With r²SCAN, we obtain for Li2PtH6 in Fm-3m a CV at 50 K of 26.1 J/(mol K), a CV at 100 K of 60.3 J/(mol K), a CV at 200 K of 91.8 J/(mol K), a CV at 298 K of 114.3 J/(mol K), a CV at 600 K of 160.2 J/(mol K) and a CV at 1000 K of 190.8 J/(mol K). Calculations on Y4RuIr2 in R-3m with r²SCAN yield an energy above the convex hull of 19 meV/atom, an energy of cohesion of 5.98 eV per atom, a density of states at the Fermi level of 0.46 per eV per atom, an unenhanced Sommerfeld coefficient γ of 7.56 mJ/(mol K²), a calculated density of 8.95 g/cc and a formation enthalpy with spin-orbit coupling of -0.679 eV per atom. Calculations on MoMnFeZn in F-43m (-1.5% biaxial strain in the (001) plane) with PBEsol+DMFT yield a Sommerfeld coefficient γ of 29.272 mJ/(mol K²). With PBEsol+DMFT, we obtain for CoRuAs2 in P21/m a Sommerfeld coefficient γ of 3.604 mJ/(mol K²). With r²SCAN, we obtain for pure Cu5Zn8 a (V_compound − V_elements)/V_elements of -3.48 %, an enthalpy of formation of -156.0 kJ/mol, an E(compound) − E(competing phases) of -51.7 kJ/mol, a tensile modulus of 192.000 GPa, an inverse volume compressibility of 125.7 GPa and an elastic shear modulus of 77.1 GPa. With r²SCAN, we obtain for Ag3NpS4 in P2/c an energy above the convex hull of 39 meV/atom, an energy of cohesion of 3.85 eV per atom, a density of states at the Fermi level of 0.43 per eV per atom, an unenhanced Sommerfeld coefficient γ of 8.16 mJ/(mol K²), a calculated density of 7.04 g/cc and a formation enthalpy with spin-orbit coupling of -0.742 eV per atom. Calculations on Ba4TiRe2O12 in R-3m with r2SCAN+U yield an energy above the convex hull of 6 meV/atom, a density of states at the Fermi level of 0.27 per eV per atom, an unenhanced Sommerfeld coefficient γ of 12.0 mJ/(mol K²), a calculated density of 7.43 g/cc and a formation enthalpy with spin-orbit coupling of -2.806 eV per atom. When B2O3 (phase not stated) is measured, the heat capacity is 62.65 J/(mol K) (296.6 K, crystallised powder). Calculations on B2O3 in I213 (at: H) with r2SCAN, harmonic, at constant volume yield a molar heat capacity at constant volume at 298 K (harmonic, r²SCAN) of 61.0 J/(mol K). Calculations on Sc3OsC4 in Immm with r²SCAN yield an energy above the convex hull of 2 meV/atom, an energy of cohesion of 6.88 eV per atom, a density of states at the Fermi level of 0.28 per eV per atom, an unenhanced Sommerfeld coefficient γ of 5.36 mJ/(mol K²), a calculated density of 6.72 g/cc and a formation enthalpy with spin-orbit coupling of -0.548 eV per atom. With r²SCAN, we obtain for Ba2Mg3F10 in C2/m a vibrational entropy S_vib at T = 50 K of 28 J/(mol K), a vibrational entropy S_vib at T = 100 K of 100 J/(mol K), a vibrational entropy S_vib at T = 200 K of 248 J/(mol K), a vibrational entropy S_vib at T = 298 K of 366 J/(mol K), a vibrational entropy S_vib at T = 600 K of 604 J/(mol K) and a vibrational entropy S_vib at T = 1000 K of 790 J/(mol K). Calculations on Au7In3 with Sn on 4 of 18 In sites with r²SCAN yield a (V_compound − V_elements)/V_elements of -3.56 %, an enthalpy of formation of -0.1407 eV/atom and an E(compound) − E(competing phases) of 0.0175 eV/atom. Calculations on Sc4PS3 in Cmmm with r²SCAN yield an energy above the convex hull of 2 meV/atom, an energy of cohesion of 5.59 eV per atom, a density of states at the Fermi level of 0.45 per eV per atom, an unenhanced Sommerfeld coefficient γ of 8.56 mJ/(mol K²) and a calculated density of 3.54 g/cc.